Calculated properties

DFT (r2SCAN) gives Al2 S6 Zn3 (R3) a volume of the conventional unit cell (hexagonal axes, 33 atoms) of 683.4 Å³ and a volume per atom of 20.71 Å³.
SevenNet-l3i5 (machine-learned potential) gives Al3 V4 (I4/mmm) a unit cell volume of 199.7 Å³ and a number of atoms in the cell of 14.
PET-OMAD-S (machine-learned potential) predicts that IrIn3 (Pnma) has a unit cell volume (16 atoms) of 328.7 Å³.
r2SCAN+rVV10 gives CaGeTe2 (R-3m) a unit cell volume (hexagonal axes) of 353.4 Å³ and a number of atoms in the cell of 12.
HSEsol predicts that Ba1 Cd1 Mg2 Te4 (I-42m) has a cell volume of 530.6 Å³, a number of atoms in the cell of 16 and a volume per atom of 33.16 Å³.
DFT (PBE) gives B4 Ca1 Ti1 (P6/mmm) a volume of the unit cell of 61.26 Å³ and a number of atoms in the cell of 6.
DFT (r2SCAN) predicts that Br1 Cl5 N2 Y4 (Cm) has a unit-cell volume (24 atoms) of 559.1 Å³.
SG4 predicts that Ag1 Br3 Cl3 Cs2 Cu1 (Fmm2) has a volume of the conventional unit cell (40 atoms) of 1160 Å³.
DFT (r2SCAN) predicts that MgCuAs (P3m1) has a unit cell volume (Z = 2) of 106.0 Å³.
PBE+D3(BJ) predicts that B2 N1 P1 (P-6m2) has a cell volume (4 atoms) of 48.50 Å³.
DFT (r2SCAN) gives Mg2IrH4 (Imm2) a cell volume of 142.1 Å³, a number of atoms in the cell of 14 and a volume per atom of 10.15 Å³.
DFT (PBEsol) predicts that Ir2Si (Fm-3m) has a conventional cell volume of 175.1 Å³ and a number of atoms in the cell of 12.
DFT (r2SCAN) gives ScHf2Ge2 (P4/mbm) a unit cell volume of 190.3 Å³, a number of atoms in the cell of 10 and a volume per atom of 19.03 Å³.
DFT (r2SCAN) predicts that Ge1 Sn3 Te4 (P4/mmm) has a unit-cell volume of 247.0 Å³ and a number of formula units Z of 1.
r2SCAN+D3 predicts that B19 TiPt (Pmma) has a unit-cell volume of 60.80 Å³ and a number of formula units Z of 2.
DFT (r2SCAN) gives Fe3 Mn1 Ni6 (P2_1/m) a volume of the conventional unit cell (20 atoms) of 224.4 Å³.